Calculated properties

When a Pt(110)/Sb2S3(100) stack is calculated with r²SCAN+rVV10, the shortest nearest-neighbor distance across the interface is 2.25 Å and the interface dipole potential is 0.38 eV.
We ran HSE06 + SOC on holes in LiP5 in Pna21, orthorhombic and found that its S at carrier concentration 1e+18 cm⁻³ and T = 900 K is 705 uV/K, its S at carrier concentration 1e+19 cm⁻³ and T = 900 K is 507 uV/K, its S at carrier concentration 1e+20 cm⁻³ and T = 900 K is 311 uV/K and its S at carrier concentration 1e+21 cm⁻³ and T = 900 K is 133 uV/K.
When DyPdGa in Pnma, orthorhombic is calculated with r2SCAN, the CIE 1976 lightness is 78, the a* coordinate in CIELAB color space is 4, the CIELAB b* is 11 and the CIELAB chroma is 12.
When C5HN7 in P21/c is calculated with HSE06, the theoretical band-gap energy is 3.69 eV.
We ran r2SCAN on CaSiN2 (calcium silicon nitride) in P21/c, monoclinic and found that its distance to the convex hull is 25 meV per atom, its cohesive energy (E_coh) is 5.51 eV per atom and its theoretical density is 3.18 g/cc.
We ran r2SCAN on TiWN2 in P4/mmm, tetragonal and found that its elastic stiffness constant C11 is 493 GPa, its elastic stiffness constant C12 is 378 GPa, its elastic stiffness constant C13 is 159 GPa, its elastic stiffness constant C33 is 701 GPa, its elastic stiffness constant C44 is 88.8 GPa and its elastic stiffness constant C66 is 249 GPa.
We ran PBEsol on a (110)-oriented Ni4CuAl3 surface in P4/mmm, tetragonal (film 8.1 angstroms in thickness) and found that its average DOS within approximately ±0.2 eV of the Fermi level is 0.577 states/eV per atom.
We ran r2SCAN on Cs2NaNbF6 in Fm-3m, cubic and found that its electron band mass is 16.00 mₑ.